Q: What does PET-OMAD-S (machine-learned potential) give for AlGaP₂ (R3m, rhombohedral)?
A: The unit cell volume (hexagonal axes) is 243.5 Å³ and the number of formula units Z is 3.

Q: What does PBE+U give for VLa₂MgO₆ (R3̄, rhombohedral)?
A: The unit cell volume (hexagonal axes, 30 atoms) is 367.8 Å³.

Q: What does DFT-PBE give for CoNd₃B₄ (Immm, orthorhombic)?
A: The unit cell volume is 268.6 Å³ and the number of atoms in the cell is 16.

Q: What does DFT-PBEsol give for lithium orthoniobate (I4/mmm, tetragonal)?
A: The unit cell volume is 141.4 Å³, the number of atoms in the cell is 16 and the volume per atom is 8.839 Å³.

Task: estimate the DFT (r2SCAN) result for PtPdZrSc (F4̄3m, cubic).
Answer: unit cell volume (Z = 4) 291.5 Å³ and volume per atom 18.22 Å³

Task: estimate the DFT (LDA) result for InAg₅SbO₆ (P312, trigonal).
Answer: unit cell volume (Z = 1) 178.1 Å³ and volume per atom 13.70 Å³

Q: What does DFT (LDA) give for chalcopyrite zinc germanium arsenide (I4̄2d, tetragonal)?
A: The unit cell volume is 347.5 Å³, the number of formula units Z is 4 and the volume per atom is 21.72 Å³.

Task: estimate the PET-OMat-S (machine-learned potential) result for GaAgHf (P6̄m2, hexagonal).
Answer: unit cell volume (3 atoms) 54.63 Å³

Q: What does PET-OMat-S (machine-learned potential) give for AlGaIn₂Sb₂P₂ (P1, triclinic)?
A: The unit cell volume (8 atoms) is 222.3 Å³ and the volume per atom is 27.78 Å³.

Q: What does SevenNet-0 (machine-learned potential) give for Sn₂ZnSrO₆ (P4/mmm, tetragonal)?
A: The unit cell volume (Z = 1) is 134.8 Å³.

Task: estimate the DFT (r2SCAN) result for Y2MnFe3Al4C2 (Fmmm).
Answer: unit cell volume 655.4 Å³ and number of atoms in the cell 48

Task: estimate the DFT (r2SCAN) result for Al₂CuLiS₄ (I4̄, tetragonal).
Answer: unit cell volume (16 atoms) 302.4 Å³ and volume per atom 18.90 Å³

Q: What does DFT (r2SCAN) give for Al₂TeO₆ (P3̄1m, trigonal)?
A: The unit cell volume is 83.34 Å³ and the number of formula units Z is 1.

Q: What does PET-OMAD-S (machine-learned potential) give for tetragonal β-bismuth oxide?
A: The unit cell volume (Z = 4) is 334.2 Å³ and the volume per atom is 16.71 Å³.

Task: estimate the r2SCAN+D4 result for Nb₂CuSe₄ (P3m1, trigonal).
Answer: unit cell volume (Z = 1) 142.9 Å³ and volume per atom 20.42 Å³

Task: estimate the r2SCAN, at 300 K with vibrations result for cubic perovskite strontium germanate.
Answer: unit cell volume (Z = 1) 55.85 Å³

Task: estimate the r2SCAN+rVV10 result for Co₄RhNb (F4̄3m, cubic).
Answer: unit cell volume 294.4 Å³, number of formula units Z 4 and volume per atom 12.27 Å³

Task: estimate the rev-vdW-DF2 result for chalcopyrite CdSiAs2 (I-42d).
Answer: unit cell volume (16 atoms) 387.7 Å³

Q: What does DFT (r2SCAN) give for Cd(BH4)2 (P42nm)?
A: The unit cell volume is 208.8 Å³ and the number of atoms in the cell is 22.

Q: What does PW91 give for wurtzite magnesium telluride?
A: The unit cell volume (4 atoms) is 140.1 Å³.

Task: estimate the DFT (r2SCAN) result for cubic cesium lead fluoride (Pm3̄m, cubic).
Answer: unit cell volume 112.8 Å³, number of formula units Z 1 and volume per atom 22.57 Å³

Task: estimate the hybrid DFT (HSE06) result for Os₄O₅ (Cmcm, orthorhombic).
Answer: unit cell volume (36 atoms) 433.2 Å³ and volume per atom 12.03 Å³

Task: estimate the DFT-PBEsol result for HfSi₂N₄ (R3m, rhombohedral).
Answer: unit cell volume (hexagonal axes) 426.7 Å³ and number of formula units Z 6

Task: estimate the DFT (r2SCAN) result for WKCs₂F₆ (Fm3̄m, cubic).
Answer: unit cell volume (40 atoms) 774.8 Å³

Task: estimate the hybrid DFT (HSE06) result for Bi2S3 (P31c).
Answer: unit cell volume (20 atoms) 535.2 Å³

Task: estimate the MACE-MPA-0 (machine-learned potential) result for Bi₂GdO₄Cl (P4/mmm, tetragonal).
Answer: unit cell volume (8 atoms) 140.9 Å³

Q: What does DFT (r2SCAN) give for Mn2Si (P4/nmm)?
A: The unit cell volume (Z = 2) is 82.32 Å³.

Q: What does DFT (r2SCAN) give for In₂W₃Ti₅ (R3̄m, rhombohedral)?
A: The unit cell volume (hexagonal axes, Z = 3) is 505.5 Å³.

Task: estimate the r2SCAN+rVV10 result for BaYSnP3 (Pnma).
Answer: unit cell volume 648.5 Å³ and number of formula units Z 4

Q: What does MACE-MPA-0 (machine-learned potential) give for Al₂NiTi (Fm3̄m, cubic)?
A: The unit cell volume (Z = 4) is 220.3 Å³.

Q: What does EAM (force field) give for Ti₂Al₃ (R3̄m, rhombohedral)?
A: The unit cell volume (hexagonal axes) is 259.8 Å³, the number of atoms in the cell is 15 and the volume per atom is 17.32 Å³.

Q: What does DFT-PBEsol give for VLiNaF₆ (P312, trigonal)?
A: The unit cell volume is 102.0 Å³, the number of atoms in the cell is 9 and the volume per atom is 11.34 Å³.